compound & space group & method & result \\
\hline
Au$_3$LaCa & Cmcm & r2SCAN & EFG tensor eigenvalue V$_{zz}$ for Ca 0.49 ×10²¹ V/m²; quadrupole asymmetry parameter for calcium 0.24; modulus of the calcium nuclear quadrupole coupling e²Qq/h 0.484 MHz; max. NQR freq. (Ca) 0.103 MHz; EFG tensor eigenvalue V$_{zz}$ for La -3.65 ×10²¹ V/m² \\
Y5Co2Ir & I4/mcm & r2SCAN & EFG tensor eigenvalue V$_{zz}$ for Co 5.72 ×10²¹ V/m²; modulus of the cobalt nuclear quadrupole coupling e²Qq/h 58.1 MHz; max. NQR freq. (Co) 12.4 MHz \\
V$_5$CaO$_7$ & P2$_1$/c & r2SCAN+U & EFG tensor eigenvalue V$_{zz}$ for Ca 3.21 ×10²¹ V/m²; quadrupole asymmetry parameter for calcium 0.19; modulus of the calcium nuclear quadrupole coupling e²Qq/h 3.17 MHz; max. NQR freq. (Ca) 0.676 MHz \\
BaPtSb2 & Cmcm & r2SCAN+rVV10 & EFG tensor eigenvalue V$_{zz}$ for Ba -0.36 ×10²¹ V/m²; modulus of the barium nuclear quadrupole coupling e²Qq/h 2.04 MHz; max. NQR freq. (Ba) 1.09 MHz \\
BiTl$_3$Cl$_6$ & P4$_2$/m & r2SCAN+rVV10 & EFG tensor eigenvalue V$_{zz}$ for Bi -2.89 ×10²¹ V/m²; quadrupole asymmetry parameter for bismuth 0.85; modulus of the bismuth nuclear quadrupole coupling e²Qq/h 29.5 MHz; max. NQR freq. (Bi) 4.62 MHz \\
YAu2ZnAl2 & P-3m1 & r2SCAN & EFG tensor eigenvalue V$_{zz}$ for Al 2.05 ×10²¹ V/m²; quadrupole asymmetry parameter for aluminum 0.00; modulus of the aluminum nuclear quadrupole coupling e²Qq/h 7.25 MHz; max. NQR freq. (Al) 2.17 MHz \\
HgNa$_6$F$_{12}$ & R$\bar{3}$ & r2SCAN & EFG tensor eigenvalue V$_{zz}$ for Na 0.65 ×10²¹ V/m²; quadrupole asymmetry parameter for sodium 0.73; modulus of the sodium nuclear quadrupole coupling e²Qq/h 1.64 MHz; max. NQR freq. (Na) 0.889 MHz \\
Cs4ZnP2 & R-3m & r2SCAN+rVV10 & EFG tensor eigenvalue V$_{zz}$ for Zn -17.3 ×10²¹ V/m²; quadrupole asymmetry parameter for zinc 0.00; modulus of the zinc nuclear quadrupole coupling e²Qq/h 51.0 MHz; max. NQR freq. (Zn) 15.3 MHz; EFG tensor eigenvalue V$_{zz}$ for P 1.71 ×10²¹ V/m²; quadrupole asymmetry parameter for phosphorus 0.00 \\
CeNa$_2$Rb$_2$O$_4$ & C2/m & r2SCAN & EFG tensor eigenvalue V$_{zz}$ for Rb -8.97 ×10²¹ V/m²; quadrupole asymmetry parameter for rubidium 0.97; modulus of the rubidium nuclear quadrupole coupling e²Qq/h 29.0 MHz; max. NQR freq. (Rb) 16.6 MHz; EFG tensor eigenvalue V$_{zz}$ for Na 1.68 ×10²¹ V/m²; quadrupole asymmetry parameter for sodium 0.84 \\
Ag$_6$MgCa$_{12}$ & Im$\bar{3}$ & r2SCAN & EFG tensor eigenvalue V$_{zz}$ for Ca 1.16 ×10²¹ V/m²; quadrupole asymmetry parameter for calcium 0.45; modulus of the calcium nuclear quadrupole coupling e²Qq/h 1.14 MHz; max. NQR freq. (Ca) 0.240 MHz; EFG tensor eigenvalue V$_{zz}$ for Mg 0.00 ×10²¹ V/m²; EFG tensor eigenvalue V$_{zz}$ for Ag 7.25 ×10²¹ V/m² \\
RhLa$_4$Sb & C2/c & r2SCAN & EFG tensor eigenvalue V$_{zz}$ for Rh 19.4 ×10²¹ V/m²; quadrupole asymmetry parameter for rhodium 0.39; EFG tensor eigenvalue V$_{zz}$ for Sb 9.98 ×10²¹ V/m²; quadrupole asymmetry parameter for antimony 0.01; modulus of the antimony nuclear quadrupole coupling e²Qq/h 131 MHz; max. NQR freq. (Sb) 39.3 MHz \\
CuLaTe$_2$ & P$\bar{4}$2$_1$m & r2SCAN+rVV10 & EFG tensor eigenvalue V$_{zz}$ for Cu 2.62 ×10²¹ V/m²; quadrupole asymmetry parameter for copper 0.00; modulus of the copper nuclear quadrupole coupling e²Qq/h 13.9 MHz; max. NQR freq. (Cu) 6.96 MHz; EFG tensor eigenvalue V$_{zz}$ for La 6.54 ×10²¹ V/m²; quadrupole asymmetry parameter for lanthanum 0.79 \\
Sc2HfCuAu2Zn3 & Amm2 & r2SCAN & EFG tensor eigenvalue V$_{zz}$ for Cu 1.11 ×10²¹ V/m²; quadrupole asymmetry parameter for copper 0.93; modulus of the copper nuclear quadrupole coupling e²Qq/h 5.89 MHz; max. NQR freq. (Cu) 3.35 MHz \\
Ga$_3$NiBa & Cmcm & r2SCAN & EFG tensor eigenvalue V$_{zz}$ for Ba 6.97 ×10²¹ V/m²; quadrupole asymmetry parameter for barium 0.04; modulus of the barium nuclear quadrupole coupling e²Qq/h 39.8 MHz; max. NQR freq. (Ba) 19.9 MHz; EFG tensor eigenvalue V$_{zz}$ for Ni -0.41 ×10²¹ V/m²; quadrupole asymmetry parameter for nickel 0.61 \\
GeBSe$_4$ & I4$_1$/a & r2SCAN+rVV10 & EFG tensor eigenvalue V$_{zz}$ for Ge 0.98 ×10²¹ V/m²; quadrupole asymmetry parameter for germanium 0.00; modulus of the germanium nuclear quadrupole coupling e²Qq/h 4.66 MHz; max. NQR freq. (Ge) 0.777 MHz; EFG tensor eigenvalue V$_{zz}$ for B -0.03 ×10²¹ V/m²; EFG tensor eigenvalue V$_{zz}$ for Se 25.6 ×10²¹ V/m² \\
AgGe$_5$Te$_6$ & C2/m & r2SCAN+rVV10 & EFG tensor eigenvalue V$_{zz}$ for Ag -1.19 ×10²¹ V/m²; quadrupole asymmetry parameter for silver 0.12 \\